Calculated properties

thallium-doped silicon grown at 1100 °C with a dopant concentration of 10^15.3 cm⁻³ by VASP (PBEsol with hybrid band edges) -> log10 of the hole concentration in cm⁻³ 15.27, acceptor energy level 0.143 eV, log₁₀ of the concentration of compensating charges in cm⁻³ 12.22, dopant supersaturation 0.231 eV
ZnSe with dopant densities of 10^16.5 cm⁻³ for N and 10^19.7 cm⁻³ for Cl after growth at 900 °C with anion share 0 by VASP (PBEsol) (remark: an upper limit) -> log10 of the hole concentration in cm⁻³ 0.0000
beryllium-doped c-BN with a doping level of 10^19.2 cm⁻³, grown in 10^−3.5 bar of hydrogen at 1400 °C (anion share 1) and post-annealed at 575 °C by our DFT code (r2SCAN) (remark: hydrogen from H2 or its compound with the anion, whichever gives it the lower chemical potential) -> log10 of the hole concentration in cm⁻³ 18.57, acceptor energy level 0.174 eV, dopant supersaturation -0.0404 eV
ZnTe containing 10^18.3 As atoms/cm³, grown at 900 °C and anion richness 0.25 (0 = anion-poor, 1 = anion-rich) by HSE (33% exact exchange) defect energies in mass action -> log10 of the hole concentration in cm⁻³ 18.12, log₁₀ of the concentration of compensating charges in cm⁻³ 15.06, dopant supersaturation -0.607 eV